Sc₈Si₃Te₄S (R3̄m) by r2SCAN -> real part of the dielectric function at 633 nm 3.9, dielectric loss factor ε″ at 633 nm wavelength 14